Simulation summary

When V2MnSn3Si3 (space group C2) is calculated with PBEsol+DMFT, the γ is 41.229 mJ/(mol K²). We ran r2SCAN+rVV10 on NiGaTe2 (space group No. 122) and found that its formation energy relative to the convex hull is 114 meV per atom, its atomization energy per atom is 3.46 eV per atom, its DOS(E_F) is 0.55 per eV per atom, its γ_band is 5.16 mJ/(mol K²), its theoretical density is 6.20 g/cm^3 and its DFT+SOC formation energy is -0.212 eV per atom. We ran PBEsol+DMFT on V2AgS4 (space group No. 44) and found that its γ is 18.949 mJ/(mol K²). When CoSbTe (space group No. 31) is calculated with PBEsol+DMFT, the γ is 2.328 mJ/(mol K²).